Computed values

Calculations on the (112) facet of orthorhombic GdZn3 (Pnma, no. 62) with DFT (r2SCAN) yield a surface energy σ of 1.19 J m-2.

Calculations on monoclinic KHAs2O6 (P21/c, no. 14) with DFT (r2SCAN) yield a ΔE_hull of 0.0 meV/atom, an energy of cohesion of 4.06 eV/atom and a mass per unit volume of 3.53 g/cm3.

Calculations on tetragonal Ta4VRu3 (P4/mmm, no. 123) with DFT (r2SCAN) yield a density of states at the Fermi energy including spin-orbit interaction of 0.50 per eV per atom and a binding energy per atom relative to free atoms (SOC included) of 7.03 eV/atom.

With DFT (r2SCAN), we obtain for α-copper(II) orthovanadate a shortest V–O bond length of 1.66 Å and a shortest Cu–O bond length of 1.90 Å.

With DFT (r2SCAN), we obtain for monoclinic Sc2HfP3 (C2/m, no. 12) a real part of the relative permittivity at 633 nm of 7.3 and an imaginary relative permittivity (2nk) at 633 nm of 8.3.

With DFT (r2SCAN), we obtain for a Zr dopant on a Mo site (Zr(Mo)) in A15 Mo3Sn (1 of 24 replaced) a lattice constant a of 5.112 Å, a doped-site bond distance d_avg, averaged over the 14 nearest neighbours of 2.995 Å and a relative change in mean atomic volume of 1.068 %.

With r2SCAN with HSE06 band edges, we obtain for an Al dopant on a Pb site (Al(Pb)) in rhombohedral octalithium plumbate (R-3, no. 148) (remark: further charges may be stable) a number of unpaired electrons (q = +1) of 2, a number of unpaired electrons (q = 0) of 1 and a number of unpaired electrons (q = -1) of 0.00.

Calculations on tetragonal Pr2O2Te(101)/cubic HfO2(111) with r2SCAN+rVV10 yield a work of separation (WoS) of 0.510 J m-2, a shortest film–substrate distance of 2.54 Å and an interface dipole barrier of -0.187 eV.

Calculations on tetragonal CdSiN2 (I-42d, no. 122) (external pressure of 10 GPa) with DFT-LDA yield a lowest zone-center optical phonon frequency (negative if imaginary) of 130.7 cm^-1, a relative permittivity ε_r (electronic contribution, averaged over directions) of 5.594, a mean long-wavelength refractive index of 2.365 and an optical birefringence (extraordinary minus ordinary) of -0.070.

Calculations on BaAg2SiSe4 (I222) with DFT (r2SCAN) (remark: signs depend on the cell's orientation) yield a second-order nonlinear coefficient d14 of 8.67 pm/V.

Calculations on monoclinic Mg2AlSi (P21/m, no. 11) with DFT (r2SCAN) (remark: metallic, and in good metals electrons carry most of the heat) yield a Pugh ratio (K/G) of 1.70, a longitudinal wave speed c_L of 6.65 km/s, a transverse sound velocity of 3.81 km/s, an average elastic wave velocity v_m of 4.24 km/s, a Debye temperature T_D of 473 K and a κ_L,min of 1.1 W/m-K.

With DFT (r2SCAN), we obtain for monoclinic U2Re2C3 (C2/m, no. 12) a largest magnetic moment from the spin density integrated over an atomic sphere of 1.55 μB.